Task: estimate the PBE+D3(BJ) result for InAl3PAs3 in Pm, #6.
Answer: unit cell volume (8 atoms) 187.6 Å³

Task: estimate the TM result for CsCl-type iron monosilicide.
Answer: unit cell volume (Z = 1) 20.37 Å³